Task: estimate the DFT-PBEsol result for GeRu₅Si₄ [P4/mmm, no. 123].
Answer: bulk modulus 270 GPa

Q: What does r²SCAN+rVV10 give for C2H4N12 [P21/c]?
A: The bulk modulus is 15 GPa.

Q: What does MACE-MPA-0 (machine-learned potential) give for Ga₂SSi [I-42d, no. 122]?
A: The bulk modulus is 63 GPa.

Task: estimate the r²SCAN+rVV10 result for Bi4Sb3Cl21 [R3].
Answer: bulk modulus 14 GPa